Task: estimate the r²SCAN result for Ni3Sn4 (C2/m).
Answer: T_c assuming an effective Coulomb repulsion μ* of 0.10 0.00 K and T_c assuming an effective Coulomb repulsion μ* of 0.16 0.00 K